Crystal & Symmetry & Theory & Result \\
\hline
CaCuO2 & P4/mmm & GGA-PBEsol & conventional cell volume 46.32 Å³; number of formula units Z 1; volume per atom 11.58 Å³ \\
YPd$_{4}$Au$_{3}$ & Pmma & revTPSS & volume of the conventional unit cell (16 atoms) 266.2 Å³; volume per atom 16.64 Å³ \\
BaGeN$_{2}$ & Cmce & r²SCAN & cell volume V (32 atoms) 530.6 Å³; volume per atom 16.58 Å³ \\
HfIn$_{2}$ & P4/mmm & r2SCAN+D3(BJ) & unit-cell volume (Z = 1) 69.13 Å³; volume per atom 23.04 Å³ \\